DFT results

* tetragonal TlICl in I4/mmm: r2SCAN+rVV10 shifted to the HSE06 gap static refractive index n(0) 2.27, electronic part of the relative permittivity (εel) 5.17, index of refraction at 589 nm 2.48, birefringence Δn at long wavelengths 0.762, birefringence at 589 nm 1.059, absorption threshold for vertical transitions at α = 1 μm⁻¹ 2.68 eV
* triclinic C12H18Co3N4O18 in P-1: r2SCAN+U+rVV10 shifted to the HSE06 gap static refractive index n(0) 1.76, electronic part of the relative permittivity (εel) 3.10, index of refraction at 589 nm 1.82, birefringence Δn at long wavelengths 0.354, birefringence at 589 nm 0.401, νd 14
* Rb3Sc3USe8 in R-3m: r2SCAN+rVV10 shifted to the HSE06 gap static refractive index n(0) 2.30, electronic part of the relative permittivity (εel) 5.27, index of refraction at 589 nm 2.57, birefringence Δn at long wavelengths 0.242, birefringence at 589 nm 0.559, absorption threshold for vertical transitions at α = 1 μm⁻¹ 2.13 eV
* hexagonal Li3Ta7O19 in P6_3/m: r2SCAN shifted to the HSE06 gap static refractive index n(0) 2.13, electronic part of the relative permittivity (εel) 4.55, index of refraction at 589 nm 2.19, birefringence Δn at long wavelengths 0.047, birefringence at 589 nm 0.057, νd 28
* RbScCr2O8 in C2/m: r2SCAN shifted to the HSE06 gap static refractive index n(0) 1.94, electronic part of the relative permittivity (εel) 3.75, index of refraction at 589 nm 2.02, birefringence Δn at long wavelengths 0.034, birefringence at 589 nm 0.033, νd 16
* monoclinic Li3ScI6 in C2: r2SCAN+rVV10 shifted to the HSE06 gap static refractive index n(0) 2.09, electronic part of the relative permittivity (εel) 4.36, index of refraction at 589 nm 2.18, birefringence Δn at long wavelengths 0.019, birefringence at 589 nm 0.025, νd 14
* Rb2NiNp3O12 in R-3m: r2SCAN shifted to the HSE06 gap static refractive index n(0) 2.07, electronic part of the relative permittivity (εel) 4.29, index of refraction at 589 nm 2.16, birefringence Δn at long wavelengths 0.019, birefringence at 589 nm 0.014, νd 14
* CsHoSnCl6 in P312: r2SCAN+rVV10 shifted to the HSE06 gap static refractive index n(0) 1.75, electronic part of the relative permittivity (εel) 3.07, index of refraction at 589 nm 1.80, birefringence Δn at long wavelengths 0.044, birefringence at 589 nm 0.052, νd 23
* triclinic SrCo(CO3)2 in P-1: r2SCAN+U shifted to the HSE06 gap static refractive index n(0) 1.69, electronic part of the relative permittivity (εel) 2.85, index of refraction at 589 nm 1.71, birefringence Δn at long wavelengths 0.183, birefringence at 589 nm 0.194, νd 55
* orthorhombic BaCuO2 in Cmcm: r2SCAN shifted to the HSE06 gap static refractive index n(0) 2.22, electronic part of the relative permittivity (εel) 4.93, index of refraction at 589 nm 2.40, birefringence Δn at long wavelengths 0.840, birefringence at 589 nm 1.188, absorption threshold for vertical transitions at α = 1 μm⁻¹ 3.24 eV
* tetragonal K3PtF7 in P4/mbm: r2SCAN shifted to the HSE06 gap static refractive index n(0) 1.53, electronic part of the relative permittivity (εel) 2.34, index of refraction at 589 nm 1.54, birefringence Δn at long wavelengths 0.016, birefringence at 589 nm 0.016, νd 54
* Na2LiBO3 in C2: r2SCAN shifted to the HSE06 gap static refractive index n(0) 1.54, electronic part of the relative permittivity (εel) 2.38, index of refraction at 589 nm 1.56, birefringence Δn at long wavelengths 0.051, birefringence at 589 nm 0.054, νd 59
* tetragonal CsRbSrI4 in I4mm: r2SCAN shifted to the HSE06 gap + spin-orbit coupling static refractive index n(0) 1.74, electronic part of the relative permittivity (εel) 3.02, index of refraction at 589 nm 1.78, birefringence Δn at long wavelengths 0.012, birefringence at 589 nm 0.013, νd 23
* monoclinic C16H14BrNO4 in P2_1: r2SCAN+rVV10 shifted to the HSE06 gap static refractive index n(0) 1.73, electronic part of the relative permittivity (εel) 2.98, index of refraction at 589 nm 1.76, birefringence Δn at long wavelengths 0.053, birefringence at 589 nm 0.057, νd 35
* monoclinic RaIn2O4 in P2_1/m: r2SCAN shifted to the HSE06 gap static refractive index n(0) 1.95, electronic part of the relative permittivity (εel) 3.78, index of refraction at 589 nm 1.99, birefringence Δn at long wavelengths 0.020, birefringence at 589 nm 0.021, νd 28
* Ca2NiNb2O8 in C2/c: r2SCAN+U shifted to the HSE06 gap static refractive index n(0) 2.09, electronic part of the relative permittivity (εel) 4.38, index of refraction at 589 nm 2.15, birefringence Δn at long wavelengths 0.053, birefringence at 589 nm 0.055, νd 30
* trigonal CsYMnBr6 in P312: r2SCAN+U+rVV10 shifted to the HSE06 gap static refractive index n(0) 1.74, electronic part of the relative permittivity (εel) 3.01, index of refraction at 589 nm 1.77, birefringence Δn at long wavelengths 0.011, birefringence at 589 nm 0.013, νd 30
* rhombohedral RbLi2AcBr6 in R-3: r2SCAN+rVV10 shifted to the HSE06 gap static refractive index n(0) 1.69, electronic part of the relative permittivity (εel) 2.86, index of refraction at 589 nm 1.72, birefringence Δn at long wavelengths 0.024, birefringence at 589 nm 0.027, νd 34
* orthorhombic KBi3O4I2 in Amm2: r2SCAN shifted to the HSE06 gap static refractive index n(0) 2.34, electronic part of the relative permittivity (εel) 5.47, index of refraction at 589 nm 2.48, birefringence Δn at long wavelengths 0.159, birefringence at 589 nm 0.202, νd 12